crystal	symmetry	method	remark	result
FeAu2CdZn4	R-3m	DFT-PBEsol	another spin order may be lower	total magnetic moment per formula unit 2.31 μB
YPtAsO6	P-31c	DFT-r2SCAN	-	magnetic moment 0.00 μB per formula unit
GdRh2SiB	I4mm	DFT-PBE	-	magnetic moment 0.00 μB per formula unit
Sc3CoIn2	P4/mmm	DFT (LDA)	-	total spin moment 0.18 μB/formula unit
ytterbium orthophosphate	I41/amd	BLYP	-	total magnetic moment per formula unit 1.00 μB
BaBiO2Br	Pnma	r2SCAN+rVV10	-	total spin moment 0.00 μB per formula unit
LaTa2NbN6	I4/mmm	DFT-r2SCAN	-	magnetic moment per formula unit 0.00 μB
Sn4As3	R-3m	r2SCAN+rVV10	-	net magnetic moment per formula unit 0.00 μB
Li3Tl2F7	R3m	DFT-r2SCAN	-	total spin moment 0.00 μB/formula unit
Sr5Cr3Ru3O17	Cm	DFT-r2SCAN	-	net moment 0.00 μB per formula unit
magnesium silicon arsenide	C222	DFT-r2SCAN	-	net magnetic moment 0.00 μB/formula unit
potassium hexafluorostannate(IV)	P-31c	PBE0	-	net magnetic moment 0.00 μB per formula unit
Cs2LiYBi2	P-4m2	r2SCAN+rVV10	-	net moment 0.00 μB per formula unit
Fe2AgAl3	P4/mmm	DFT-HSE06	other calculations of this phase find no net moment	magnetic moment 1.10 μB/formula unit
Cu5InSe4	P1	r2SCAN+rVV10	-	magnetic moment 0.00 μB per formula unit
Sr2ZnI6	Pc	DFT-r2SCAN	-	net moment 0.00 μB/formula unit
Co5CuAl6	Cmmm	DFT-r2SCAN	other calculations of this phase find no net moment	magnetic moment 2.53 μB per formula unit
Sb3AsTe3	R-3m	r2SCAN+rVV10	-	total magnetic moment 0.00 μB/formula unit
cotunnite-type lead(II) fluoride	-	DFT-r2SCAN	-	total spin moment 0.00 μB/formula unit
TiNiIrSn	I-4m2	DFT (LDA)	-	magnetic moment 0.00 μB/formula unit
cesium manganese trichloride	R3m	B3LYP	another spin order may be lower	net magnetic moment per formula unit 1.67 μB
YZn2	Imma	DFT-r2SCAN	-	magnetic moment 0.00 μB per formula unit
ThCr2Si2-type KNi2Se2	I4/mmm	DFT-r2SCAN	-	net magnetic moment 2.37 μB/formula unit
Na2Pb3US6	C2/m	r2SCAN+rVV10	-	net magnetic moment per formula unit 0.00 μB
Zr2AsTe2	R-3m	vdW-DF3-opt2	-	net magnetic moment per formula unit 0.00 μB
Mn5H2F8	C2/m	r2SCAN+U	-	net magnetic moment 0.00 μB/formula unit
LiSr2Nb3O10	I-4m2	DFT-r2SCAN	-	magnetic moment 0.00 μB per formula unit
PdIBr	Pc	r2SCAN+rVV10	-	magnetic moment per formula unit 0.00 μB
Zr4CoNi5Sn4	P-42m	DFT-PBEsol	-	magnetic moment per formula unit 0.00 μB
CoAg5Al	I4mm	DFT-r2SCAN	another spin order may be lower	total magnetic moment 1.91 μB per formula unit
Nb2O2(Se2O5)(SeO3)2	Pc	DFT-HSE06	-	net magnetic moment 0.00 μB/formula unit
hafnium tungstate	C2/m	DFT-r2SCAN	-	net magnetic moment 0.00 μB/formula unit